formula & symmetry & functional & result \\
\hline
Ti$_2$CSe & No. 194 & phonons alone in r²SCAN, at 300 K & electron MFP at room temperature (r²SCAN, incl. SOC correction if any) 14.7 nm; phonon contribution to the electrical resistivity at room temperature 22.07 uOhm cm \\
NbGa2Al & I4/mmm & phonons alone in r²SCAN, at 300 K & electron MFP at room temperature (r²SCAN, incl. SOC correction if any) 20.6 nm; phonon contribution to the electrical resistivity at room temperature 31.10 uOhm cm \\
Sc$_4$SiSe$_3$ & No. 139 & phonons alone in r²SCAN, at 300 K & electron MFP at room temperature (r²SCAN, incl. SOC correction if any) 7.6 nm; resistivity due to phonon scattering at room temperature, calculated with the r2SCAN functional and any correction for spin-orbit interaction 23.32 uOhm cm \\